- CaPt12B6 in R-3m, no. 166: r2SCAN meta-GGA minimum platinum–boron bond distance d_min 2.10 Å, minimum calcium–boron bond distance d_min 3.48 Å
- Ba3Ta2S7 in I4/mmm, no. 139: r2SCAN+rVV10 g(EF) 0.20 per eV per atom